DFT results

tetragonal Nb3Si, copper dissolved at low concentration
functional: r2SCAN
Cu solution enthalpy: 0.45 eV
solution energy of Cu referenced to its chemical potential at saturation: 0.48 eV
change in crystal volume on incorporating a single copper impurity: -0.8 Å³
ΔH_sol(saturation) − ΔH_sol(elemental reference): 0.03 eV

PbCrSbO6 [P-31c]
functional: r2SCAN+U
mn* parallel to the (001) plane: 0.27 m_0
electron mass parallel to the c-axis: 0.24 m_0